DFT results

Task: estimate the r2SCAN+rVV10 shifted to the HSE06 gap result for Ca2CdSbP in Cmc21.
Answer: computed onset energy in excess of the band gap Eg 0.75 eV, direct-transition absorption onset at α = 10 × 10⁴ cm⁻¹ 2.53 eV, direct contribution to the absorption coefficient at 589 nm 3.2 per μm and theoretical maximum power conversion efficiency of a 0.5 μm thick solar cell from direct absorption 14.9 %

Q: What does r2SCAN with HSE06 band edges give for a Li atom occupying a Sr lattice site (Li_Sr) in Sr2Sc2(B2O5)(BO3)2 in P-1 (remark: further charges may be stable)?
A: The trap level Et − Ev (0/-) is 1.57 eV and the trap depth Ec − Et (0/-) is 4.89 eV.

Q: What does r2SCAN and r2SCAN+rVV10 give for Ba3P4 in Fdd2?
A: The low-frequency dielectric constant is 16.

Q: What does PET-OMat-S (machine-learned potential) give for TiCoNiAl in F-43m?
A: The volume per atom is 13 Å³ per atom.

Task: estimate the r2SCAN+rVV10 result for C18H8N2 in P21/c.
Answer: mean Bader atomic volume of carbon 11.8 Å3, mean Bader atomic volume of hydrogen 6.4 Å3 and mean Bader atomic volume of nitrogen 16.3 Å3

Task: estimate the r2SCAN+rVV10 result for a Cu (110)/CdBr2 (0001) [4H polytype] stack, coincidence cell 2.
Answer: shortest interatomic distance across the interface 2.54 Å and dipole potential step across the interface 0.558 eV

Task: estimate the r2SCAN meta-GGA result for the (01-12) surface plane of ordered Mg0.25Zn0.75 in R-3m (3 Zn termination above Mg).
Answer: outward relaxation of surface Zn atoms relative to the slab center 0.03 Å

Q: What does anisotropic Eliashberg theory in r2SCAN give for MgAl4 in P-3m1 (spin-orbit: if heavy)?
A: The anisotropic Eliashberg Tc (r2SCAN, with any spin-orbit correction) is 0.8 K.

Q: What does PBE0 give for C on Si's site next to S on O's site in alpha-quartz SiO2 in P3221 (remark: C_Si–S_O can rearrange into a lower defect)?
A: The trap level Et − Ev (+/0) is 2.40 eV and the trap level Et − Ev (0/-) is 7.63 eV.

Task: estimate the r2SCAN+rVV10 result for Y2N in R-3m.
Answer: barrier height for layer gliding 5.21 meV/Å² and interlayer slip barrier (harder-to-shear interface if there are two) 5.21 meV/Å²

Task: estimate the r2SCAN meta-GGA result for TiNbRhAu in P4mm.
Answer: Ti magnetic moment 0.48 Bohr magnetons

Q: What does r2SCAN with HSE06 band edges give for the Ta self-interstitial (Ta_i) in wolframite-type ScTaO4 in P2/c?
A: The number of unpaired spins in charge state -1 is 0.00, the number of unpaired spins in charge state -2 is 1 and the number of unpaired spins in charge state -3 is 0.00.

Task: estimate the GGA-PBEsol result for KAlSnO4 in I-4.
Answer: modulus of rigidity (Hill average) 14.67 GPa, isotropic Young's modulus in the Voigt–Reuss–Hill (VRH) scheme 38.65 GPa, c11 75.93 GPa, c12 25.27 GPa and c13 28.46 GPa

Q: What does r2SCAN meta-GGA give for ordered CaMg0.5Zn1.5 in R-3m?
A: The D(EF) is 0.57 per eV per atom.

Q: What does r2SCAN meta-GGA give for LuScTe2 in P-3m1?
A: The root-mean-square band velocity at EF is 4.14 10⁵ m/s, the ħω_p,a is 2.86 eV, the b-axis plasma energy ħω_p is 2.86 eV and the plasma energy along the c direction is 3.82 eV.

Task: estimate the r2SCAN+U+rVV10 shifted to the HSE06 gap result for Rb3Ti2Cl9 in Cmc21.
Answer: n∞ 1.77, ε_inf 3.15, index of refraction n for 589 nm light 1.82, double refraction at long wavelengths 0.025, Δn(589 nm) 0.046 and direct-transition absorption onset at α = 1 × 10⁴ cm⁻¹ 2.64 eV

Q: What does r2SCAN meta-GGA give for Os2B3 in P63/mmc?
A: The optical dielectric constant (real part, 633 nm) is 7.8 and the imaginary dielectric function ε2(633 nm) is 10.

Task: estimate the HSE06 hybrid DFT result for LiLa2CrO6 in P-1.
Answer: computed Eg^dir 2.32 eV

Q: What does r2SCAN+rVV10 with HSE06 band edges give for P on S's site in GeS2 in P42/nmc (in the growth that favours it most)?
A: The formation energy (charge +1, Fermi level at VBM) is -0.07 eV, the formation energy (charge 0, Fermi level at VBM) is 0.99 eV and the formation energy (charge -1, Fermi level at VBM) is 2.64 eV.

Q: What does r2SCAN, from the optical spectrum give for PrTc4Si2 in Cmmm?
A: The free-carrier plasma energy is 3.66 eV.

Task: estimate the r2SCAN+rVV10 result for a Ni (100)/GaAs (100) stack.
Answer: shortest interatomic distance across the interface 2.26 Å and dipole potential step across the interface -0.81 eV

Task: estimate the r2SCAN shifted to the HSE06 gap result for Ag3SbSe3 in P21/c.
Answer: n∞ 3.08, ε_inf 9.47, index of refraction n for 589 nm light 3.91, double refraction at long wavelengths 0.097, Δn(589 nm) 0.281 and direct-transition absorption onset at α = 1 × 10⁴ cm⁻¹ 2.04 eV

Task: estimate the r2SCAN+rVV10 with HSE06 band edges result for BiFeO3 (11-20)/SiGe (110).
Answer: hole barrier from BiFeO3 into SiGe -2.70 eV and electron barrier from SiGe into BiFeO3 -0.33 eV

Q: What does r2SCAN meta-GGA give for Y2Cu2In in P4/mbm?
A: The transition temperature Tc calculated with μ* set to 0.10 is 2.3 K and the transition temperature Tc calculated with μ* set to 0.16 is 0.84 K.

Task: estimate the r2SCAN meta-GGA result for CeSbN in P4/nmm.
Answer: unscreened Drude ħω_p 2.90 eV, smallest eigenvalue of the unscreened plasma frequency tensor 0.26 eV, lowest-energy plasmon 14.87 eV, solar absorptance of an opaque sample 47 %, luminous transmittance of a 10 nm thick film 26 % and hyperbolic spectral bandwidth Δ(ħω) 0.00 eV

Q: What does r2SCAN+rVV10 give for Rb2SiBr6 in Fm-3m?
A: The splitting of the top two valence bands is 0.00 eV.

Task: estimate the r2SCAN+SOC result for ordered CaCuP0.5As0.5 in P-6m2.
Answer: enthalpy of formation -1.0 eV/atom

Task: estimate the r2SCAN+D3(BJ) result for W2Ti in Cmmm.
Answer: electronic density of states near the Fermi level (within about 0.2 eV) 1.040 states/eV per atom

Q: What does GGA-PBEsol give for La2YSn in P4/mmm?
A: The electron-phonon resistivity at 300 K is 78 μΩ·cm.

Task: estimate the r2SCAN+rVV10 result for NaNdTe2 in R-3m.
Answer: CBM effective mass 0.44 m_e

Q: What does HSE06 with spin–orbit coupling give for Sn3S4 in C2/m?
A: The Seebeck coefficient at zero doping and T = 600 K is -249 μV/K and the Seebeck coefficient at zero doping and T = 900 K is -193 μV/K.

Q: What does r2SCAN+rVV10 with HSE06 band edges give for F-43m GaP(110) on P2/c GdTaO4(010), fit 2 (remark: 4f levels left out)?
A: The hole barrier from GaP into GdTaO4 is 3.62 eV and the electron barrier from GdTaO4 into GaP is 0.226 eV.